Simulation summary

Task: estimate the r2SCAN result for CaAg2InF8 in P2/m.
Answer: resistivity × MFP, worst axis 528 ×10⁻¹⁶ Ω m² and transport spin polarisation -100 %

Q: What does r2SCAN give for Ba2SnGe2 in Cmmm?
A: The occupation n_4s per Ge atom is 1.5, the mean energy of the filled germanium 4s states measured from the Fermi level is -8.26 eV, the occupation n_4p per Ge atom is 3.2 and the mean energy of the filled germanium 4p states measured from the Fermi level is -2.53 eV.

Task: estimate the r2SCAN with HSE06 band edges result for Sr on Y's site in SrY2O4 in Fd-3m (in the growth that favours it most) (remark: further charges may be stable).
Answer: ΔE_f(q = +1) with the Fermi energy at the VBM 2.58 eV, ΔE_f(q = 0) with the Fermi energy at the VBM 1.74 eV and ΔE_f(q = -1) with the Fermi energy at the VBM 2.65 eV

Task: estimate the r2SCAN+rVV10 result for Ba2Ca2BiPO in I4mm (T/K = 300).
Answer: v_median of heat carriers along the axis of smallest κ 1.7 km s⁻¹ and median phonon lifetime (heat-carrying modes, minimum-κ direction) 34 ps

Q: What does r2SCAN+rVV10 give for GaSe (gallium selenide) in Iba2?
A: The D_calc is 5.34 g/cc, the energy relative to competing phases is 130 meV per atom and the cohesive energy is 3.40 eV/atom.
Measurements on GaSe (hexagonal, layered) find a density of 5.03 g/cm³.

Task: estimate the PBEsol result for RhCo6 in C2/m.
Answer: unit-cell edge length a 10.73 Å, lattice parameter b 2.516 Å, length of lattice vector c 6.097 Å, D_calc 9.886 g/cc, average nearest-neighbor distance ⟨d_NN⟩ 2.433 Å and lattice parameter β (conventional cell) 111.3 °

Q: What does r2SCAN+rVV10 shifted to the HSE06 gap give for BeSc6Br10 in P-1?
A: The n(589 nm) at 48° from the b axis is 1.64, the refractive index at 589 nm at 40° to the c axis is 1.61 and the refractive index for 589 nm light polarised at an angle of 31° to the a-axis is 1.88.

Q: What does r2SCAN+rVV10 give for BiAuO2 in P21/m (T/K = 600)?
A: The lattice thermal conductivity κ_L in the a direction is 3.0 W/mK, the κ_L along b is 2.7 W/mK and the lattice thermal conductivity along the c axis is 1.9 W/mK.

Q: What does r2SCAN with spin–orbit coupling give for SrCrF4 in C2/c?
A: The orbital moment of Cr with magnetisation in the [0.52 0 1] direction is -0.035 μB.

Task: estimate the PBE0 result for a defect pair of a Mg dopant on an Al site and the Al vacancy (Mg_Al–V_Al) in rhombohedral lanthanum aluminate (remark: the host may rearrange around v_Al(-1); a level of Mg_Al–v_Al may be missing).
Answer: complex binding energy (energy cost of separating the pair) for Mg_Al⁻ + V_Al⁻ ⇌ (Mg_Al-V_Al)²⁻ 0.34 eV

Task: estimate the BEEF-vdW result for FeCo2Zn3 in Cmmm.
Answer: density of states within about 0.2 eV of the Fermi energy 0.999 states/eV per atom, spin polarization near E_F -73.38 % and highest spin moment of any atom 2.466 μB

Q: What does vdW-DF2 give for C14 Laves phase NbFe2?
A: The average volume per atom is 13.9 Å^3/atom.

Task: estimate the SCAN result for a sheet of ScAlCl6.
Answer: ionization potential (IP) 8.43 eV

Q: What does r2SCAN+rVV10 give for C22H12Cl2 in P21/c?
A: The m_h* (∥ b) is 0.98 m0 and the hole mass along the a-axis is 13 m0.

Q: What does r2SCAN give for La6Co2Ru in C2/m?
A: The mean ε2 over 800–2500 nm (interband only, no Drude term) is 38.

Task: estimate the r2SCAN+U result for Sr4Fe4O11 in Cmmm.
Answer: mean atoms-in-molecules (AIM) charge on Sr 1.62 e, mean atoms-in-molecules (AIM) charge on Fe 1.88 e and mean atoms-in-molecules (AIM) charge on O -1.27 e